DFT results

Lu4C2SSe [#187]; rVV10; conventional cell volume (8 atoms) 148.2 Å³
β-AlLi5O4; r2SCAN meta-GGA; conventional cell volume 184.0 Å³; number of formula units Z 2
K2LiScI2Br4 [I4/m]; GGA-PBEsol; conventional cell volume 616.8 Å³; number of atoms in the cell 20
YLaO3 [#167]; MACE-MPA-0 (machine-learned potential); conventional cell volume (hexagonal axes, 30 atoms) 472.8 Å³
GeSiO4 [#109]; MACE-MPA-0+D3(BJ) (machine-learned potential); conventional cell volume 209.5 Å³; number of formula units Z 4
monoclinic CuF2 [P21/c]; HSE06 hybrid DFT; conventional cell volume (6 atoms) 70.98 Å³
alpha-Ge; r2SCAN meta-GGA; conventional cell volume 183.2 Å³; number of atoms in the cell 8
Ti5Ta [P-62m]; PET-OMAD-S (machine-learned potential); conventional cell volume 101.4 Å³; number of atoms in the cell 6; volume per atom 16.90 Å³
Cr2W2V5 [#2]; r2SCAN meta-GGA; conventional cell volume (Z = 1) 123.2 Å³
RhCe [#63]; r2SCAN meta-GGA; conventional cell volume (8 atoms) 172.9 Å³
double perovskite OsPr2LiO6; r2SCAN meta-GGA; conventional cell volume 246.0 Å³; number of atoms in the cell 20; volume per atom 12.30 Å³
SiPBr [#46]; PET-MAD-S 1.6+D3(BJ) (machine-learned potential) (remark: doubtful: it relaxed to a cell whose proportions differ from the given one's by over 8%); conventional cell volume 331.4 Å³; number of atoms in the cell 12
In2Ga3ScN6 [#6]; GGA-PBEsol; conventional cell volume (Z = 1) 130.2 Å³
InNbCo2 [#225]; r2SCAN meta-GGA; conventional cell volume (Z = 4) 231.5 Å³; volume per atom 14.47 Å³
P2O3 [#160]; rev-vdW-DF2; conventional cell volume (hexagonal axes, 15 atoms) 251.9 Å³
Ag5BrI4 [#139]; AM05; conventional cell volume (20 atoms) 541.1 Å³